Simulation summary

Crystal	Space group	Theory	Result
Ba2PrSbO6	Fm-3m	SevenNet-l3i5 (machine-learned potential)	volume of the unit cell (Z = 4) 660.9 Å³
HfNb2	Cmcm	PBEsol	volume of the conventional unit cell 225.0 Å³; number of atoms in the cell 12
TaRhAuMn	I-4m2	HSE06	unit-cell volume (Z = 2) 125.2 Å³
MoNi2	Fd-3m	vdW-DF	conventional cell volume 305.1 Å³; number of atoms in the cell 24
ScLuAl2Se6	P21/c	SCAN	cell volume V (20 atoms) 463.0 Å³
BaPbGa2S6	P1	r²SCAN	unit-cell volume (10 atoms) 254.1 Å³
Hg4MgSe4Te	Imm2	r²SCAN	unit cell volume 605.3 Å³; number of formula units Z 2
KLi3Np2S6	C2/m	r²SCAN	volume of the conventional unit cell 570.7 Å³; number of formula units Z 2
TaV2C2	R-3m	HSE06	cell volume (hexagonal axes, Z = 3) 163.0 Å³; volume per atom 10.86 Å³
FeCo5Al4	R-3m	r²SCAN	unit cell volume (hexagonal axes, 30 atoms) 342.0 Å³
RbBaTiNbO6	R3m	r²SCAN	unit cell volume (hexagonal axes) 401.1 Å³; number of atoms in the cell 30; volume per atom 13.37 Å³
LiPtZn3	P213	r²SCAN	cell volume 279.0 Å³; number of formula units Z 4
Sc2B	P-6m2	r²SCAN	volume of the unit cell (12 atoms) 206.5 Å³; volume per atom 17.21 Å³
Mn4Ni3Pt	P4/mmm	r²SCAN	unit cell volume (Z = 1) 104.5 Å³
PdSn	P63/mmc	PET-OMat-S (machine-learned potential)	volume of the conventional unit cell (Z = 2) 82.86 Å³; volume per atom 20.71 Å³
Ta2HfC3	I4/mmm	PBE	unit cell volume 139.6 Å³; number of formula units Z 2; volume per atom 11.63 Å³
WMo4	Fmmm	PET-OMAD-S (machine-learned potential)	unit-cell volume (20 atoms) 308.3 Å³
BaAg2ZnSn	Imm2	PET-OMat-S (machine-learned potential)	unit-cell volume (10 atoms) 256.5 Å³
Y3ScRh4	Im-3m	PBE	cell volume V 310.4 Å³; number of formula units Z 2
In5Al2GaN8	Cm	PET-OMAD-S (machine-learned potential)	conventional cell volume 434.5 Å³; number of atoms in the cell 32
TbNi4Si	Cmmm	r²SCAN	conventional cell volume (12 atoms) 159.5 Å³
Mg4Ta2Se9	P-3c1	PBEsol	unit cell volume 683.0 Å³; number of atoms in the cell 30; volume per atom 22.77 Å³
Pt2Y	Fd-3m	PET-OMat-S (machine-learned potential)	cell volume V (24 atoms) 454.3 Å³
zinc selenide	P4/nmm	PET-MAD-S 1.6+D3(BJ) (machine-learned potential)	cell volume V (4 atoms) 88.47 Å³; volume per atom 22.12 Å³